When YGe3 (Cmcm) is calculated with MACE-MPA-0 (machine-learned potential), the unit-cell volume is 337.8 Å³, the number of formula units Z is 4 and the volume per atom is 21.11 Å³.

We ran DFT-PBE on LuSbN2F2 (P-4m2) and found that its unit cell volume is 77.32 Å³, its number of atoms in the cell is 6 and its volume per atom is 12.89 Å³.

We ran r2SCAN+rVV10 on La3YSb2 (Immm) and found that its unit cell volume is 382.7 Å³ and its number of atoms in the cell is 12.

We ran SevenNet-l3i5 (machine-learned potential) on V3Mo5 (Im-3m) and found that its cell volume V (16 atoms) is 239.6 Å³.

We ran DFT-PBEsol on hexagonal Ni3N and found that its volume of the conventional unit cell is 76.54 Å³ and its number of atoms in the cell is 8.

When CoAgSn8 (C222) is calculated with DFT-r2SCAN, the volume of the unit cell (Z = 2) is 476.9 Å³.

When LuSF (P4/nmm) is calculated with DFT-r2SCAN, the volume of the unit cell is 91.91 Å³ and the number of formula units Z is 2.

When Pt2GaSi (P21/m) is calculated with DFT-r2SCAN, the conventional cell volume is 123.8 Å³ and the number of atoms in the cell is 8.

When LiAlSi2N4 (Pc) is calculated with DFT-r2SCAN, the unit cell volume is 155.0 Å³ and the number of atoms in the cell is 16.

When CaAgCu2Ni2 (Imm2) is calculated with SevenNet-0 (machine-learned potential), the cell volume V is 177.3 Å³ and the number of atoms in the cell is 12.

When PrBi (Fm-3m) is calculated with r2SCAN+rVV10, the volume of the unit cell (8 atoms) is 277.3 Å³.

We ran DFT-r2SCAN on LiSbTeO6 (P-31c) and found that its cell volume V is 219.8 Å³ and its number of atoms in the cell is 18.

We ran DFT-r2SCAN on Rb2TlNpF8 (I-4m2) and found that its cell volume V is 456.5 Å³, its number of atoms in the cell is 24 and its volume per atom is 19.02 Å³.

When VPdAl2 (P4/mmm) is calculated with r2SCAN+SOC, the unit cell volume (Z = 1) is 56.68 Å³.

When CdInAlTe4 (I-4) is calculated with DFT-r2SCAN, the conventional cell volume (Z = 2) is 481.6 Å³.

When Li2CoFe4O8 (P1) is calculated with r2SCAN+U, the unit cell volume (15 atoms) is 183.3 Å³.

We ran MACE-MPA-0 (machine-learned potential) on AuSi2 (Pbca) and found that its unit cell volume is 423.2 Å³, its number of formula units Z is 8 and its volume per atom is 17.63 Å³.

When ZrSiO4 (P2) is calculated with MACE-MPA-0+D3(BJ) (machine-learned potential), the volume of the conventional unit cell is 276.4 Å³, the number of atoms in the cell is 18 and the volume per atom is 15.35 Å³.

We ran DFT-PBE on PrNi2Ge3 (I4/mmm) and found that its unit-cell volume (24 atoms) is 421.0 Å³.

We ran r2SCANh on Li2BeS2 (Fdd2) and found that its unit-cell volume (40 atoms) is 609.6 Å³.

We ran DFT-r2SCAN on SrMo2O6 (P-1) and found that its conventional cell volume (72 atoms) is 964.1 Å³.

We ran OFR2 on Pb7Ga2 (P-31m) and found that its volume of the conventional unit cell is 250.7 Å³ and its number of atoms in the cell is 9.

We ran PET-OMat-S (machine-learned potential) on TaMoO4 (P21/c) and found that its volume of the conventional unit cell (Z = 2) is 136.3 Å³.

When zinc-blende Si0.5Ge0.5 is calculated with GFN1-xTB (tight binding), the volume of the unit cell (8 atoms) is 185.1 Å³.

We ran DFT-r2SCAN on Hf2PdSb3 (P-4m2) and found that its cell volume V is 132.4 Å³, its number of formula units Z is 1 and its volume per atom is 22.07 Å³.

When ThFe4Co (P-6m2) is calculated with DFT-r2SCAN, the unit cell volume (6 atoms) is 90.96 Å³ and the volume per atom is 15.16 Å³.

When AlGaSb2 (P-4m2) is calculated with DFT-PBE, the cell volume V is 120.1 Å³ and the number of formula units Z is 1.

We ran r2SCAN+rVV10 on SrSb2O(BO3)2 (P63/m) and found that its cell volume (72 atoms) is 935.3 Å³ and its volume per atom is 12.99 Å³.

When SrPd2As2 (I4/mmm) is calculated with optB88-vdW, the unit cell volume is 207.9 Å³ and the number of formula units Z is 2.

We ran r2SCAN+rVV10 on Ir2In3 (P-3m1) and found that its unit-cell volume is 96.00 Å³ and its number of formula units Z is 1.

We ran r2SCAN+rVV10 on Co2Pd3Pt3 (Fmmm) and found that its unit-cell volume (Z = 4) is 453.5 Å³.

We ran DFT-r2SCAN on Pd2Pt7AuAg (Cm) and found that its unit-cell volume (22 atoms) is 342.8 Å³ and its volume per atom is 15.58 Å³.